NaTiBr4 (space group P2/m) was studied in DFT-HSE06, where its maximum magnitude of the atomic-sphere moment μ(Ti) equals 0.88 μB.

Tl3(SeO4)F (space group P-43m, no. 215) was studied in r2SCAN shifted to the HSE06 gap, where its long-wavelength refractive index equals 1.97, its clamped-ion dielectric permittivity ε(∞) equals 3.88, its optical constant n at 589 nm equals 2.04, its ν_d equals 19, its direct absorption onset at α = 1 μm⁻¹ equals 4.06 eV and its calculated absorption threshold measured from the band-gap energy equals 0.54 eV.

Within DFT-r2SCAN, RbScS2 (space group P6_3/mmc, no. 194) is found to have a formation energy of -1.99 eV/atom.

Within r2SCAN+rVV10, LaOs2As2 (space group P4/nmm, no. 129) (NSP calculation) is found to have a formation energy of -0.51 eV/atom.

Within DFT-HSE06, AcHI2 (space group R3m, no. 160) is found to have a calculated band gap of 4.37 eV.

Ni2ZnAl2 (space group P4/mbm) was studied in DFT-r2SCAN, where its shear elastic modulus equals 72.2 GPa, its elastic modulus equals 186 GPa, its Poisson's coefficient ν equals 0.29, its crystal density equals 6.18 g/cm^3, its bulk modulus −V(∂P/∂V) equals 146 GPa and its universal anisotropy factor A_U equals 0.44.

tetragonal Y2Ge2O7(100) on a rhombohedral LaSb5O12(10-11) substrate was studied in r2SCAN+rVV10 with HSE06 band edges, where its barrier height for holes going from the film to the substrate equals -1.05 eV and its barrier height for electrons going from the substrate to the film equals 0.0793 eV.

ordered BaTe0.2Se0.8 (space group Immm, no. 71) was studied in rev-vdW-DF2, where its calculated band gap equals 1.69 eV.

Within DFT-r2SCAN, BaCu3Ga (space group Imma) is found to have a C_abs/V of a small sphere in water (400–700 nm) of 26 μm²/μm³ and a C_abs/V of a small sphere in water (700–1350 nm) of 5.4 μm²/μm³.

Within r2SCAN+rVV10, the hexagonal AlN(10-10)/cubic TiN(100) interface (remark: an idealized interface; this method failed its lab check) is found to have a relaxed-ion A/C of the interface of -1.6 m²/F and a ΔEOT in the static (relaxed-ion) limit of -0.6 Å.

Within DFT-r2SCAN, Sc6NiSi2 (space group P-62m, no. 189) is found to have a maximum ρλ over the transport axes of 58.9 ×10⁻¹⁶ Ω m² and a degree of spin polarization of the current of 3 %.

P-43m Cu3NbSe4(100) on P4/nmm SnO(001) was studied in r2SCAN+rVV10, where its shortest nearest-neighbor distance across the interface equals 2.58 Å.

Within DFT-r2SCAN, Sn_{Al} in La2PtAl (space group R3m, no. 160) (substitution level 1/8) is found to have a lattice constant a of 4.593 Å, a unit cell dimension c of 16.94 Å, an average bond length at the dopant site (3 nearest neighbors) of 2.811 Å and a per-atom volume change ΔV/V_0 of 1.210 %.

Within HSE06 + SOC, RbSb2Se4 (space group P-1, no. 2) is found to have an intrinsic conductivity per unit relaxation time (σ/τ) along the best-conducting principal axis at T = 900 K of 0.0010 ×10¹⁸ per Ω m s, a σ_2/τ (undoped, 900 K) of 0.00050 ×10¹⁸ per Ω m s and an undoped electrical conductivity normalised by relaxation time τ (third principal axis, 900 K) of 0.00021 ×10¹⁸ per Ω m s.

Within DFT-r2SCAN, Na4Li7MgSn4 (space group P-43m, no. 215) is found to have a lowest principal plasma energy of 4.14 eV, a median-to-maximum ratio of the plasma frequencies along the three principal axes of 1, a solar absorptance of a flat surface of 50 %, a visible light transmittance of a film 10 nm thick of 73 %, a negative of the ratio of the real to the imaginary part of the permittivity at 633 nm of 0.00 and an optical reflectance for 633 nm light of 13 %.

KMgBi (space group P4/nmm, no. 129) was studied in DFT-r2SCAN, where its compression modulus equals 22 GPa.

Within r2SCAN+U, NaAg2CrCl6 (space group P2_1/c, no. 14) is found to have a distance to the convex hull of 22 meV/atom and a crystal density of 3.83 g/cm^3.

Within DFT-HSE06, a nearest-neighbor N_{O}–Va_{Ga} pair in beta-gallium(III) oxide (space group C2/m, no. 12) (remark: N_O–v_Ga(+1) can rearrange into a lower defect; N_O–v_Ga can rearrange into a lower defect) is found to have a defect magnetic moment μ in the q = +1 state of 1 μB.

Within r2SCAN+U, Li2NiNpO6 (space group P1, no. 1) is found to have a distance to the convex hull of 114 meV/atom, a crystal density of 6.43 g/cm^3 and a ΔH_f (incl. SOC) of -2.183 eV/atom.

Within MACE-MPA-0+D3(BJ) (machine-learned potential), a 2D sheet of manganese(II) fluorosulfate (MnS2O6F2) (space group P-3, no. 147) (number of layers: 3) is found to have a cleavage energy E_cl of 0.17 J/m².

Ga2Al5SiP2Sb6 (space group Cm) (middle pair) was studied in DFT (LDA) (remark: doubtful: it includes the strain energy of another functional's geometry), where its energy of the pair relative to the two isolated defects equals -0.012 eV.

Within DFT-r2SCAN, Sc3Ga2 (space group I4/mcm, no. 140) is found to have a ħω_p (intraband, unscreened) of 1.28 eV, a minimum principal-axis bare plasma energy ħω_p,min of 0.90 eV, a position of the lowest plasmon resonance of 14.11 eV, a negative of the ratio of the real to the imaginary part of the permittivity at 633 nm of 0.15, an α_s (opaque sample) of 45 % and a VLT (10 nm film) of 29 %.

barium orthophosphate (Ba3(PO4)2) (space group P2_1/c, no. 14) was studied in DFT-r2SCAN, where its compression modulus equals 29 GPa.

LuTaS4 (space group C2/c, no. 15) (+1% uniaxial strain parallel to [001]) was studied in HSE12+SOC, where its lowest zone-centre optic mode frequency (negative when imaginary) equals 70.34 1/cm.